Calculated properties

Compound  Symmetry  Theory  Result
BrIO4Pb2Sb2  Pm, No. 6  AM05  unit cell volume 234.2 Å³; number of formula units Z 1
Cs2Pb2Cl3I3  Pmmm  PET-OMAD-S+D3(BJ) (machine-learned potential)  unit cell volume 403.7 Å³; number of atoms in the cell 10; volume per atom 40.37 Å³
MoN3TaW  R3, No. 146  PBEsol  unit cell volume (hexagonal axes, Z = 3) 183.5 Å³; volume per atom 10.20 Å³
Cs3CuMgSF4  P21/m  r2SCAN  unit cell volume (20 atoms) 537.6 Å³
Al8CaFe4  I4/mmm, No. 139  r2SCAN  unit cell volume (26 atoms) 385.8 Å³
wakefieldite (CeO4V)  -  r2SCAN+U  unit cell volume (24 atoms) 353.5 Å³
ordered Sn0.5Si0.5P  I-42d, No. 122  HSE06  unit cell volume 342.9 Å³; number of atoms in the cell 16
Cu3Au2O6  C2  r2SCAN  unit cell volume (Z = 4) 550.4 Å³
AuCoTe2  P6_3/mmc, No. 194  PET-MAD-S 1.6 (machine-learned potential)  unit cell volume (Z = 2) 192.4 Å³
GeO3Zn  Cm, No. 8  PBEsol  unit cell volume 218.7 Å³; number of formula units Z 4
As2KRhRu  I-4m2, No. 119  r2SCAN  unit cell volume (Z = 2) 217.2 Å³
GaH5Na2  P4/mmm, No. 123  SCAN  unit cell volume 97.30 Å³; number of atoms in the cell 8; volume per atom 12.16 Å³
AlFeGa2  Cmcm, No. 63  r2SCAN  unit cell volume (Z = 4) 230.6 Å³
CaGaHSi  P3m1, No. 156  MACE-MPA-0 (machine-learned potential)  unit cell volume 67.52 Å³; number of atoms in the cell 4
LuNaO2  I4_1/amd, No. 141  PBEsol  unit cell volume 203.0 Å³; number of formula units Z 4; volume per atom 12.69 Å³
IrY3Zn2  P4/mmm, No. 123  BLYP  unit cell volume (6 atoms) 135.1 Å³; volume per atom 22.51 Å³